Task: estimate the r2SCAN result for cubic ZrO2 (Fm-3m).
Answer: unit cell volume 131.6 Å³ and number of formula units Z 4

Task: estimate the HSE06 result for Al2 Co4 Cr1 Ni1 (R3̄m, no. 166) (remark: doubtful).
Answer: unit cell volume (hexagonal axes) 303.6 Å³ and number of formula units Z 3